At the DFT-r2SCAN level, KHSeO<sub>3</sub> in P-1 shows an electron mass 8° off the c-axis of 1.1 m0, a m<sub>e</sub>* at 7° from the (010) plane normal of 1.4 m0 and a m<sub>e</sub>* at 8° from the (100) plane normal of 4.3 m0. At the r2SCAN+rVV10 level, CsNaWS<sub>4</sub> in P2<sub>1</sub>/m shows a calculated direct gap E<sub>g</sub>,dir with spin-orbit coupling included of 2.23 eV. According to DFT-HSE06, Ag<sub>3</sub>GeF<sub>7</sub> in Cm has an electronic part of the relative permittivity (ε<sub>el</sub>) of 2.64, a n of 1.62, an optical birefringence of 0.095, a sub-bandgap reflectance of 0.057 and an electronic polarisability of 12.9 Å³ per formula unit. According to DFT (LDA), Sn<sub>3</sub>Si<sub>4</sub>Ge<sub>7</sub> in R3m has a mean density of states in a window of roughly ±0.4 eV centred on E<sub>F</sub> of 0.072 states/eV per atom. At the DFT-r2SCAN level, PdSnF<sub>6</sub> in R-3 shows a G-modulus of 20.4 GPa, a Young's modulus E of 48.6 GPa, a Poisson's ratio σ of 0.19, a ρ of 4.99 g/cc, an inverse volume compressibility of 23.6 GPa and an elastic anisotropy index Aᵁ of 4.8. According to r2SCAN+rVV10 with HSE06 band edges, substitutional Si on the Al site (Si<sub>Al</sub>) in Ga<sub>3</sub>AlSb<sub>4</sub> in P-43m (under the most favorable growth conditions for the defect) (remark: further charges may be stable) has a defect formation enthalpy with the Fermi energy at midgap of 0.71 eV. At the SG4 level, Y<sub>3</sub>LuB<sub>4</sub> in Cm shows a calculated bandgap energy of 0.00 eV. At the r2SCAN+rVV10 level, Rb<sub>3</sub>KO<sub>2</sub> in C2/m shows an effective mass of electrons of 0.38 m0. According to r2SCAN+rVV10, SrSi<sub>6</sub>N<sub>8</sub> (100)/AgCd<sub>2</sub>GaS<sub>4</sub> (100) has a work of separation of 1.76 J m⁻², a shortest film–substrate distance of 1.89 Å and a potential step due to the interface dipole of 0.16 eV. At the DFT-r2SCAN level, BiScO<sub>4</sub> in P2/c shows a bulk modulus of 151 GPa. At the DFT (LDA) level, AgCu<sub>5</sub> in P4/mmm (P = 20 GPa) shows a mean density of states in a window of roughly ±0.2 eV centred on E<sub>F</sub> of 0.279 states/eV per atom. According to DFT-r2SCAN, YAg(CO<sub>3</sub>)<sub>2</sub> in C2/c has an effective mass of electrons of 0.84 m0. At the DFT-HSE06 level, LiMnTiO<sub>4</sub> in C2/c shows a calculated bandgap energy of 2.68 eV. At the r2SCAN+rVV10 level, RbGdMnSe<sub>3</sub> in Cmcm shows a separation of the two highest valence bands in the VBM spin channel of 0.00 eV. At the DFT-r2SCAN level, half-Heusler TiPtGe(110) (TiPtGe termination above TiPtGe) shows an E<sub>surf</sub> of 2.12 J m⁻². At the DFT-r2SCAN level, Ti<sub>4</sub>CSb<sub>2</sub>P in P-3m1 shows a ρλ along the worst axis of 19.9 ×10⁻¹⁶ Ω m².